Simulation summary

1. CsCuSe(1 0 0) (Cmcm, no. 63), 5.4 Å thin film: PBEsol surface energy σ 0.2 J/m²
2. MnNiSi (P63/mmc), at 3 GPa: PBEsol relative change in volume ΔV/V0 -1.484 %